DFT results

Formula & Space group & System & Theory & Result & measured \\
\hline
F6InNi & P-1, #2 & - & r2SCAN+U & E_form -2.31 eV atom⁻¹ & - \\
ZrMo & Pm-3m & - & a learned potential, harmonic, on a structure that the potential relaxed and DFT didn't & minimum optical mode frequency at Γ from a machine-learning force field (MLFF, imaginary modes negative) 204 cm-1; highest Γ-point phonon frequency without LO-TO splitting (machine-learning potential) 204 cm-1; MLIP-predicted frequency of the softest cell-doubling mode (negative for an unstable mode) 92 cm-1; imaginary soft-mode frequency from an ML potential (most negative value, 0 if none) 0 cm-1; phonon ω_max (MLIP) 211 cm-1; mean phonon frequency ⟨ω⟩ (MLIP) 136 cm-1 & - \\
Zn2ScNbO6 & R3 & - & r2SCAN & high-frequency relative permittivity 4.87; lowest optical phonon frequency at Γ 70 cm-1; highest zone-centre phonon wavenumber with the longitudinal-optical (LO) correction 791 cm-1 & - \\
Cl6KSb & R-3m, #166 & - & r2SCAN+rVV10 & calculated density 2.79 g cm⁻³; energy above the convex hull of competing phases 23 meV per atom; cohesive energy 2.74 eV atom⁻¹ & - \\
Au2O4Pd & Cmmm, #65 & temperature: 300 & Boltzmann equation in PET-OMAD, on a structure that the potential relaxed and DFT didn't & average κ_L at 300 K (MLIP, BTE) 40.81 W m⁻¹ K⁻¹; highest principal lattice thermal conductivity at 300 K from the Peierls–Boltzmann equation with a machine-learned force field 88.57 W m⁻¹ K⁻¹; lattice contribution to the thermal conductivity at 300 K, minimized over direction (Boltzmann equation, ML interatomic potential) 10.06 W m⁻¹ K⁻¹; ratio of largest to smallest principal lattice thermal conductivity at 300 K from the phonon Boltzmann equation with a machine-learnt potential 8.80; orientation-averaged phonon thermal conductivity at 300 K excluding phonon-isotope scattering (BTE with MLIP force constants) 41.81 W m⁻¹ K⁻¹; MLIP-BTE average phonon linewidth normalized by frequency at 300 K 0.6 % & - \\
Ge3PbSe2Te2 & C2/m, #12 & - & PBE & calculated band gap E_g 0.27 eV & - \\
F6O2RuV & P21, #4 & transition: Néel & r2SCAN+U fit to orders & Weiss constant from a fit to ordered spin states -875 K; magnon bandwidth from energy mapping 200 meV; magnon velocity v_m by energy-mapping analysis 72.8 km s⁻¹ & - \\
TiSiC2 & R3m & - & PET-OMat-S (machine-learned potential) & V/N 11.9 Å³ per atom & - \\
cadmium orthosilicate & Fddd, #70 & - & HSE06 & V/N 12.6 Å³ per atom & - \\
Mn3FeIr2 & I41md & - & r2SCAN & E_form -0.32 eV atom⁻¹ & - \\
As3Cs6In & P21/m, #11 & - & r2SCAN+rVV10 & calculated density 4.84 g cm⁻³; energy above the convex hull of competing phases -53 meV per atom; cohesive energy 2.26 eV atom⁻¹ & - \\
KO2Y & R-3m, #166 & - & PBEsol & lowest zone-centre optic mode frequency (negative when imaginary) 106.8 cm-1; mean κ_lat (T = 300 K) 8.290 W m⁻¹ K⁻¹; κ_L perpendicular to c at 300 K 10.33 W m⁻¹ K⁻¹; c-axis phonon thermal conductivity κ_ph at T = 300 K 4.213 W m⁻¹ K⁻¹; mean phonon thermal conductivity κ_ph at 300 K, excluding phonon-isotope scattering 8.352 W m⁻¹ K⁻¹ & - \\
L12 NbZn3 & Pm-3m & - & phonons alone in r2SCAN, at 300 K & electron λ_mfp (300 K, r2SCAN) 13.8 nm & - \\
B4EuOs4 & P42/n, #86 & - & r2SCAN & E_form -0.36 eV atom⁻¹ & - \\
strontium yttrium niobate & P21/c, #14 & - & r2SCAN & high-frequency relative permittivity 4.23; lowest optical phonon frequency at Γ 92 cm-1; highest zone-centre phonon wavenumber with the longitudinal-optical (LO) correction 780 cm-1; average frequency of the IR-active modes 165 cm-1 & - \\
La2LiN4Sb & I-4, #82 & - & r2SCAN+rVV10 & calculated density 6.22 g cm⁻³; energy above the convex hull of competing phases 205 meV per atom; cohesive energy 4.77 eV atom⁻¹ & - \\
NiS2Th & P3m1, #156 & - & r2SCAN & V/N 20.5 Å³ per atom & - \\
CaMg2Sb2 & P-3m1, #164 & under an applied pressure of 2 GPa & GLLB-SC & conduction-band effective mass 0.33 m0 & - \\
TlAg6Se3 & P63/m & - & PBE & V/N 22.6 Å³ per atom & - \\
alpha-ThSi2-type lanthanum disilicide & - & cell parameters taken from SrSi2 & PBEsol & lowest zone-centre optic mode frequency (negative when imaginary) 101.8 cm-1; e-ph resistivity at 300 K (I ∥ ab) 23.61 micro-ohm cm; c-axis resistivity due to electron-phonon scattering at 300 K 25.45 micro-ohm cm; e-ph coupling constant 0.538; conduction-electron mean free path at 300 K 6.356 nm & unstrained LaSi2 (tetragonal, I41/amd): resistivity 236 μΩ cm; unstrained LaSi2 (tetragonal, ThSi2 type, I41/amd): resistivity 273 μΩ cm \\
ThNH & R-3m & - & r2SCANh & calculated E_g^dir 2.81 eV; calculated density 9.00 g cm⁻³; energy above the convex hull of competing phases 20 meV per atom & - \\
CaMoF6 & Fm-3m & - & r2SCAN+U & E_form -3.31 eV atom⁻¹ & - \\
AcF3 & Pmmn & - & r2SCAN & calculated density 8.59 g cm⁻³; energy above the convex hull of competing phases 65 meV per atom; cohesive energy 6.05 eV atom⁻¹ & AcF3 (P-3c1): density 7.88 g/cm³ (printed as specific gravity) \\
NaBaGaH6 & F-43m & - & r2SCAN & V/N 12.6 Å³ per atom & - \\